DFT results

Calculations on NiBiO2F (space group P4mm) with r2SCAN+rVV10 yield a unit cell volume of 64.55 Å³ and a number of formula units Z of 1.
Calculations on ordered VSi1.5Ge0.5 (space group Amm2) with PET-OMAD-S (machine-learned potential) yield a cell volume of 155.2 Å³, a number of atoms in the cell of 12 and a volume per atom of 12.93 Å³.
Calculations on RbBaAl3Si (space group P4/nmm) with r2SCAN yield a conventional cell volume of 340.1 Å³ and a number of atoms in the cell of 12.
With r2SCAN+U, we obtain for SnZnMg30O32 (space group P4/mmm) a conventional cell volume of 613.8 Å³ and a number of atoms in the cell of 64.
Calculations on Fe15MnRb16F48 (space group Fmmm) with r2SCAN+U yield a volume of the unit cell of 4678 Å³ and a number of formula units Z of 4.
Calculations on Al3AgNiPt (space group P4mm) with HISS+SOC yield a cell volume of 84.34 Å³ and a number of formula units Z of 1.
With r2SCAN+D3(BJ), we obtain for MoTaSSe3 (space group P3m1) a volume of the conventional unit cell (Z = 1) of 123.7 Å³.
With PBE+D3(BJ), we obtain for CuPt-ordered In2AsSb a unit cell volume (hexagonal axes) of 381.0 Å³, a number of formula units Z of 3 and a volume per atom of 31.75 Å³.
With r2SCAN, we obtain for Y4Zn3In (space group R-3m) a unit cell volume (hexagonal axes) of 568.6 Å³, a number of atoms in the cell of 24 and a volume per atom of 23.69 Å³.
With r2SCAN, we obtain for ScIn5N6 (space group P31m) a unit-cell volume of 185.3 Å³ and a number of formula units Z of 1.
Calculations on CaZn3O4 (space group Pm) with rigid-ion Morse (force field) yield a cell volume of 104.8 Å³ and a number of atoms in the cell of 8.
With rVV10, we obtain for CuCN2 (space group P2_1/c) a unit cell volume of 169.9 Å³, a number of atoms in the cell of 16 and a volume per atom of 10.62 Å³.
Calculations on NaYO2 (space group I41/amd) with LDA yield a unit cell volume (16 atoms) of 207.3 Å³.
With PBEsol, we obtain for ZnIn2GeN4 (space group I-42m) a cell volume of 212.9 Å³, a number of formula units Z of 2 and a volume per atom of 13.31 Å³.
With r2SCAN, we obtain for Ti3RbN4 (space group P6_3/mmc) a unit cell volume (Z = 2) of 184.8 Å³.
With r2SCAN, we obtain for In2Al3GaP3As3 (space group P1) a volume of the conventional unit cell of 279.4 Å³ and a number of formula units Z of 1.
With SevenNet-l3i5 (machine-learned potential), we obtain for Ga4Co2Fe (space group I4/mmm) a cell volume (14 atoms) of 186.0 Å³ and a volume per atom of 13.28 Å³.
Calculations on Ga3In3N5As (space group P3m1) with r2SCAN yield a unit cell volume of 182.8 Å³ and a number of formula units Z of 1.
With PBE, we obtain for NaCl-type LaS a unit cell volume (8 atoms) of 203.5 Å³.
With optB88-vdW, we obtain for Rb2NaRhI2Br4 (space group C2/m) a volume of the conventional unit cell of 691.9 Å³, a number of atoms in the cell of 20 and a volume per atom of 34.59 Å³.
With r2SCAN, we obtain for ordered Na0.2Li0.8F (space group R-3m) a unit cell volume (hexagonal axes) of 262.2 Å³ and a number of atoms in the cell of 30.
Calculations on CaYAgTe3 (space group Cmcm) with PBEsol yield a cell volume (24 atoms) of 677.9 Å³.
With r2SCAN, we obtain for In3ScO6 (space group R3) a volume of the unit cell (hexagonal axes, Z = 3) of 377.1 Å³ and a volume per atom of 12.57 Å³.
Calculations on orthorhombic Ag2SO4 (space group Fddd) with HSE06+D3 yield a unit cell volume of 757.7 Å³ and a number of atoms in the cell of 56.